Crystal & Symmetry & Theory & Fe 3d partial density of states at the Fermi level per eV per Fe atom & Pd 4d partial density of states at the Fermi level per eV per Pd atom & Au 5d partial density of states at the Fermi level per eV per Au atom \\
\hline
Au1 Fe1 Pd6 & P4/mmm & r²SCAN & 0.40 & 0.78 & 0.22 \\